First-principles data

Calculations on Pd6YSb in P4/mmm with r2SCAN yield an elastic constant C11 of 234 GPa, an elastic constant C12 of 93.3 GPa, an elastic constant C13 of 121 GPa, an elastic constant C33 of 205 GPa, an elastic constant C44 of 61.3 GPa and an elastic constant C66 of 13.4 GPa.
With r2SCAN+U, we obtain for Os3MnLa5O16 in P-1 an elastic constant C45 of 2.8 GPa, an elastic constant C46 of 0.3 GPa and an elastic constant C56 of 3.7 GPa.
With r2SCAN+rVV10, we obtain for C20H20Cl2N4PtS4 in P-1 an elastic constant C24 of -1.7 GPa, an elastic constant C25 of -0.2 GPa, an elastic constant C26 of -2.5 GPa, an elastic constant C34 of 0.4 GPa, an elastic constant C35 of -0.9 GPa and an elastic constant C36 of -0.8 GPa.
With r2SCAN+rVV10, we obtain for PtTa2Se2S4 in C2/m an elastic constant C44 of 25.1 GPa, an elastic constant C55 of 18.8 GPa, an elastic constant C66 of 8.4 GPa, an elastic constant C15 of 4.1 GPa, an elastic constant C25 of 4.7 GPa and an elastic constant C35 of 23.9 GPa.
Calculations on GaIr4La2As3 in P-4m2 with r2SCAN yield an elastic constant C11 of 220 GPa, an elastic constant C12 of 130 GPa, an elastic constant C13 of 132 GPa, an elastic constant C33 of 242 GPa, an elastic constant C44 of 73.7 GPa and an elastic constant C66 of 60.0 GPa.
Calculations on low cordierite Al4Mg2Si5O18 with r2SCAN yield an elastic constant C44 of 46.6 GPa, an elastic constant C55 of 52.2 GPa and an elastic constant C66 of 64.9 GPa.
Calculations on Zn2AuCa in Cmcm with r2SCAN yield an elastic constant C11 of 113 GPa, an elastic constant C12 of 49.0 GPa, an elastic constant C13 of 67.6 GPa, an elastic constant C22 of 113 GPa, an elastic constant C23 of 50.5 GPa and an elastic constant C33 of 81.2 GPa.
Calculations on BaBr2·2H2O in C2/c with r2SCAN yield an elastic constant C11 of 48.7 GPa, an elastic constant C12 of 23.5 GPa, an elastic constant C13 of 17.0 GPa, an elastic constant C22 of 39.0 GPa, an elastic constant C23 of 18.5 GPa and an elastic constant C33 of 47.2 GPa.